Compound	Symmetry	Method	ΔEf [eV/atom]
Cs4TiO4	P-1	r2SCAN	-2.2
Y3SiS2	Immm	r2SCAN	-1.9